Calculated properties

ordered ZnSn0.5Ge0.5As2 [I-4] was studied in r2SCAN meta-GGA, where its Zn c-axis RMS displacement at 298 K equals 0.109 angstrom, its r.m.s. amplitude of thermal vibration of Zn transverse to the c-axis at T = 298 K equals 0.109 angstrom, its Sn c-axis RMS displacement at 298 K equals 0.092 angstrom, its r.m.s. amplitude of thermal vibration of Sn transverse to the c-axis at T = 298 K equals 0.095 angstrom, its Ge c-axis RMS displacement at 298 K equals 0.088 angstrom and its r.m.s. amplitude of thermal vibration of Ge transverse to the c-axis at T = 298 K equals 0.091 angstrom.
Within r2SCAN meta-GGA, Pd5ZnSe [P4/mmm] is found to have a Pd c-axis RMS displacement at 298 K of 0.090 angstrom, a r.m.s. amplitude of thermal vibration of Pd transverse to the c-axis at T = 298 K of 0.085 angstrom, a Zn c-axis RMS displacement at 298 K of 0.094 angstrom, a r.m.s. amplitude of thermal vibration of Zn transverse to the c-axis at T = 298 K of 0.097 angstrom, a Se c-axis RMS displacement at 298 K of 0.076 angstrom and a r.m.s. amplitude of thermal vibration of Se transverse to the c-axis at T = 298 K of 0.082 angstrom.
RbBi(SCN)4 [P21212] was studied in r2SCAN meta-GGA, where its u_rms(Rb) along a at 298 K equals 0.188 angstrom, its square root of the b-axis mean-square displacement of Rb at 298 K equals 0.199 angstrom, its Rb c-axis RMS displacement at 298 K equals 0.207 angstrom, its u_rms(Bi) along a at 298 K equals 0.139 angstrom, its square root of the b-axis mean-square displacement of Bi at 298 K equals 0.125 angstrom and its Bi c-axis RMS displacement at 298 K equals 0.148 angstrom.
Within r2SCAN meta-GGA, HoScS3 [Pnma] is found to have a u_rms(S) along a at 298 K of 0.087 angstrom, a square root of the b-axis mean-square displacement of S at 298 K of 0.106 angstrom and a S c-axis RMS displacement at 298 K of 0.096 angstrom.
Within r2SCAN meta-GGA, strontium vanadate fluorapatite (Sr5V3O12F) is found to have a Sr c-axis RMS displacement at 298 K of 0.084 angstrom, a r.m.s. amplitude of thermal vibration of Sr transverse to the c-axis at T = 298 K of 0.099 angstrom, a V c-axis RMS displacement at 298 K of 0.078 angstrom, a r.m.s. amplitude of thermal vibration of V transverse to the c-axis at T = 298 K of 0.078 angstrom, an O c-axis RMS displacement at 298 K of 0.114 angstrom and a r.m.s. amplitude of thermal vibration of O transverse to the c-axis at T = 298 K of 0.122 angstrom.
OsSbSe [P21/c] was studied in r2SCAN meta-GGA, where its u_rms(Os) along a at 298 K equals 0.051 angstrom, its square root of the b-axis mean-square displacement of Os at 298 K equals 0.050 angstrom, its Os c-axis RMS displacement at 298 K equals 0.051 angstrom, its u_rms(Sb) along a at 298 K equals 0.060 angstrom, its square root of the b-axis mean-square displacement of Sb at 298 K equals 0.058 angstrom and its Sb c-axis RMS displacement at 298 K equals 0.060 angstrom.
Zn3ScAlO6 [R3m] was studied in r2SCAN meta-GGA, where its Zn c-axis RMS displacement at 298 K equals 0.076 angstrom, its r.m.s. amplitude of thermal vibration of Zn transverse to the c-axis at T = 298 K equals 0.081 angstrom, its Sc c-axis RMS displacement at 298 K equals 0.080 angstrom, its r.m.s. amplitude of thermal vibration of Sc transverse to the c-axis at T = 298 K equals 0.062 angstrom, its Al c-axis RMS displacement at 298 K equals 0.067 angstrom and its r.m.s. amplitude of thermal vibration of Al transverse to the c-axis at T = 298 K equals 0.063 angstrom.
Within r2SCAN meta-GGA, Zr5Sb4 [P63/mcm] is found to have a Zr c-axis RMS displacement at 298 K of 0.078 angstrom, a r.m.s. amplitude of thermal vibration of Zr transverse to the c-axis at T = 298 K of 0.082 angstrom, a Sb c-axis RMS displacement at 298 K of 0.075 angstrom and a r.m.s. amplitude of thermal vibration of Sb transverse to the c-axis at T = 298 K of 0.074 angstrom.
SrSi6 [Cmcm] was studied in r2SCAN meta-GGA, where its u_rms(Sr) along a at 298 K equals 0.118 angstrom, its square root of the b-axis mean-square displacement of Sr at 298 K equals 0.093 angstrom, its Sr c-axis RMS displacement at 298 K equals 0.095 angstrom, its u_rms(Si) along a at 298 K equals 0.083 angstrom, its square root of the b-axis mean-square displacement of Si at 298 K equals 0.083 angstrom and its Si c-axis RMS displacement at 298 K equals 0.091 angstrom.
Mg2Rh5GaB2 [P4/mbm] was studied in r2SCAN meta-GGA, where its Mg c-axis RMS displacement at 298 K equals 0.074 angstrom, its r.m.s. amplitude of thermal vibration of Mg transverse to the c-axis at T = 298 K equals 0.089 angstrom, its Rh c-axis RMS displacement at 298 K equals 0.062 angstrom, its r.m.s. amplitude of thermal vibration of Rh transverse to the c-axis at T = 298 K equals 0.062 angstrom, its Ga c-axis RMS displacement at 298 K equals 0.063 angstrom and its r.m.s. amplitude of thermal vibration of Ga transverse to the c-axis at T = 298 K equals 0.065 angstrom.
Within r2SCAN meta-GGA, ordered AgGa0.5Al0.5O2 [I-4] is found to have an O c-axis RMS displacement at 298 K of 0.114 angstrom and a r.m.s. amplitude of thermal vibration of O transverse to the c-axis at T = 298 K of 0.101 angstrom.
Within r2SCAN meta-GGA, CaBi4Si3O13 [P63] is found to have an O c-axis RMS displacement at 298 K of 0.115 angstrom and a r.m.s. amplitude of thermal vibration of O transverse to the c-axis at T = 298 K of 0.111 angstrom.
Within r2SCAN meta-GGA, Ag4SiO4 [P42/n] is found to have an Ag c-axis RMS displacement at 298 K of 0.144 angstrom, a r.m.s. amplitude of thermal vibration of Ag transverse to the c-axis at T = 298 K of 0.137 angstrom, a Si c-axis RMS displacement at 298 K of 0.108 angstrom, a r.m.s. amplitude of thermal vibration of Si transverse to the c-axis at T = 298 K of 0.102 angstrom, an O c-axis RMS displacement at 298 K of 0.126 angstrom and a r.m.s. amplitude of thermal vibration of O transverse to the c-axis at T = 298 K of 0.122 angstrom.
Zn3Ga2Cr12S24 [I-4m2] was studied in r2SCAN meta-GGA, where its S c-axis RMS displacement at 298 K equals 0.079 angstrom and its r.m.s. amplitude of thermal vibration of S transverse to the c-axis at T = 298 K equals 0.078 angstrom.
Within r2SCAN+rVV10, Ba2MgS3 [Pnma] is found to have a u_rms(S) along a at 298 K of 0.101 angstrom, a square root of the b-axis mean-square displacement of S at 298 K of 0.098 angstrom and a S c-axis RMS displacement at 298 K of 0.101 angstrom.
Within r2SCAN+U, La2ScTiO6 [P21/c] is found to have a u_rms(Ti) along a at 298 K of 0.060 angstrom, a square root of the b-axis mean-square displacement of Ti at 298 K of 0.064 angstrom, a Ti c-axis RMS displacement at 298 K of 0.062 angstrom, a u_rms(O) along a at 298 K of 0.082 angstrom, a square root of the b-axis mean-square displacement of O at 298 K of 0.091 angstrom and an O c-axis RMS displacement at 298 K of 0.087 angstrom.
Within r2SCAN+rVV10, C6H6N4S2 [P21/c] is found to have a u_rms(N) along a at 298 K of 0.157 angstrom, a square root of the b-axis mean-square displacement of N at 298 K of 0.153 angstrom, a N c-axis RMS displacement at 298 K of 0.161 angstrom, a u_rms(S) along a at 298 K of 0.165 angstrom, a square root of the b-axis mean-square displacement of S at 298 K of 0.184 angstrom and a S c-axis RMS displacement at 298 K of 0.121 angstrom.
Within r2SCAN meta-GGA, Na2RuO3 [C2/c] is found to have a u_rms(O) along a at 298 K of 0.074 angstrom, a square root of the b-axis mean-square displacement of O at 298 K of 0.074 angstrom and an O c-axis RMS displacement at 298 K of 0.075 angstrom.
Within r2SCAN meta-GGA, CaY2Si2S8 [Cc] is found to have a u_rms(Ca) along a at 298 K of 0.146 angstrom, a square root of the b-axis mean-square displacement of Ca at 298 K of 0.133 angstrom, a Ca c-axis RMS displacement at 298 K of 0.132 angstrom, a u_rms(Y) along a at 298 K of 0.110 angstrom, a square root of the b-axis mean-square displacement of Y at 298 K of 0.123 angstrom and an Y c-axis RMS displacement at 298 K of 0.109 angstrom.
high-temperature clinoenstatite (magnesium metasilicate) was studied in r2SCAN meta-GGA, where its u_rms(Mg) along a at 298 K equals 0.079 angstrom, its square root of the b-axis mean-square displacement of Mg at 298 K equals 0.076 angstrom, its Mg c-axis RMS displacement at 298 K equals 0.069 angstrom, its u_rms(Si) along a at 298 K equals 0.060 angstrom, its square root of the b-axis mean-square displacement of Si at 298 K equals 0.066 angstrom and its Si c-axis RMS displacement at 298 K equals 0.060 angstrom.
Within r2SCAN meta-GGA, KZr2(PO4)3 [R-3c] is found to have an O c-axis RMS displacement at 298 K of 0.119 angstrom and a r.m.s. amplitude of thermal vibration of O transverse to the c-axis at T = 298 K of 0.121 angstrom.
YCu2Si2 [I4/mmm] was studied in r2SCAN meta-GGA, where its Y c-axis RMS displacement at 298 K equals 0.077 angstrom, its r.m.s. amplitude of thermal vibration of Y transverse to the c-axis at T = 298 K equals 0.066 angstrom, its Cu c-axis RMS displacement at 298 K equals 0.078 angstrom, its r.m.s. amplitude of thermal vibration of Cu transverse to the c-axis at T = 298 K equals 0.083 angstrom, its Si c-axis RMS displacement at 298 K equals 0.070 angstrom and its r.m.s. amplitude of thermal vibration of Si transverse to the c-axis at T = 298 K equals 0.073 angstrom.
BaTm2Se4 [Pnma] was studied in r2SCAN+rVV10, where its u_rms(Se) along a at 298 K equals 0.092 angstrom, its square root of the b-axis mean-square displacement of Se at 298 K equals 0.086 angstrom and its Se c-axis RMS displacement at 298 K equals 0.093 angstrom.
Mg14ZnMnO16 [Pmmm] was studied in r2SCAN+U, where its u_rms(Mg) along a at 298 K equals 0.065 angstrom, its square root of the b-axis mean-square displacement of Mg at 298 K equals 0.064 angstrom, its Mg c-axis RMS displacement at 298 K equals 0.064 angstrom, its u_rms(Zn) along a at 298 K equals 0.066 angstrom, its square root of the b-axis mean-square displacement of Zn at 298 K equals 0.061 angstrom and its Zn c-axis RMS displacement at 298 K equals 0.072 angstrom.